DFT results

HSE06 predicts that Co$_2$MgF$_6$ [#146] has a largest magnitude of the magnetisation integrated over one Co-centred atomic sphere of 2.66 μ_B.

HSE06 predicts that KFe(SO4)F [C2/c] has a largest magnitude of the magnetisation integrated over one Fe-centred atomic sphere of 3.48 μ_B.

HSE06 gives MnLa$_2$O$_6$ [#15] a largest magnitude of the magnetisation integrated over one Mn-centred atomic sphere of 0.86 μ_B.

HSE06 predicts that Nb$_3$I$_7$Cl [#156] has a largest magnitude of the magnetisation integrated over one Nb-centred atomic sphere of 0.17 μ_B.

HSE06 gives CrFeCuO$_4$ [#91] a largest magnitude of the magnetisation integrated over one Fe-centred atomic sphere of 3.78 μ_B, a largest magnitude of the magnetisation integrated over one Cr-centred atomic sphere of 2.37 μ_B, a largest magnitude of the magnetisation integrated over one Cu-centred atomic sphere of 0.73 μ_B and a largest magnitude of the magnetisation integrated over one O-centred atomic sphere of 0.10 μ_B.

HSE06 gives Fe$_2$TlKCl$_8$ [#12] a largest magnitude of the magnetisation integrated over one Fe-centred atomic sphere of 3.94 μ_B and a largest magnitude of the magnetisation integrated over one Cl-centred atomic sphere of 0.14 μ_B.

HSE06 gives VAl$_2$Br$_8$ [#12] a largest magnitude of the magnetisation integrated over one V-centred atomic sphere of 2.59 μ_B.

HSE06 gives KLi2VCl6 [R-3] a largest magnitude of the magnetisation integrated over one V-centred atomic sphere of 1.76 μ_B.